Compound & Space group & Functional & Total magnetic moment [μB per formula unit] \\
\hline
Mg4Pd3CuGeSb3 & R3m & r2SCAN+rVV10 & 0.00 \\